- tantalum vanadium oxide Ta9VO25 in I-4, p-type carriers: r2SCAN + SOC (remark: The holes are so heavy that they may hop rather than move in bands, which the calculation assumes) absolute Seebeck coefficient S(T = 300 K) at doping level N = 1e+18 cm⁻³ 686 μV/K, absolute Seebeck coefficient S(T = 300 K) at doping level N = 1e+19 cm⁻³ 488 μV/K, absolute Seebeck coefficient S(T = 300 K) at doping level N = 1e+20 cm⁻³ 292 μV/K, absolute Seebeck coefficient S(T = 300 K) at doping level N = 1e+21 cm⁻³ 118 μV/K
- Sr3Nb5O15 in P4/mbm, (001) surface: r²SCAN work function φ 2.53 eV